UIBr6 (C2/m) by r2SCAN+rVV10 -> net magnetization 0.12 Bohr magnetons per atom
Mn4Nb2O9 (P-3c1) by r2SCAN+U -> net magnetization 0.00 Bohr magnetons per atom
PbIn2Y (P4/mmm) by DFT (r2SCAN) -> net magnetization 0.00 Bohr magnetons per atom
Rh3MnSc2 (Cmmm) by MS-B86bl -> net magnetization 0.75 Bohr magnetons per atom
Y2C (P63/mmc) by DFT (r2SCAN) -> net magnetization 0.11 Bohr magnetons per atom
AlBe6CuLi (R3m) by DFT (r2SCAN) -> net magnetization 0.00 Bohr magnetons per atom
EuYNi2Ge4 (Amm2) by DFT (r2SCAN) -> net magnetization 0.00 Bohr magnetons per atom
V5NaBr12 (P1) by r2SCAN+U+rVV10 -> net magnetization 0.44 Bohr magnetons per atom